Simulation summary

## Au$_2$AcRbSb$_2$ (space group P$\bar{3}$m1)
r2SCAN+rVV10 results
atomic volume: 31.0 A^3/atom

## AlAuCu$_2$ (space group P4/mmm)
PET-OMAD-S (machine-learned potential) results
atomic volume: 13.5 A^3/atom

## TlZnF3 (space group Pm-3m)
DFT-LDA results
atomic volume: 13.2 A^3/atom

## CuNb (space group P4/mmm)
DFT-LDA results
atomic volume: 14.0 A^3/atom

## magnesium selenate (space group Cmce)
r²SCAN results
atomic volume: 11.7 A^3/atom

## Cu$_3$MgCa$_2$As$_4$ (space group P$\bar{4}$m2)
r²SCAN results
atomic volume: 18.7 A^3/atom

## KCuGa2Cl8 (space group P-3)
r2SCAN+rVV10 results
atomic volume: 24.4 A^3/atom

## Zr$_2$BS (space group R$\bar{3}$m)
r2SCAN+rVV10 results
atomic volume: 16.4 A^3/atom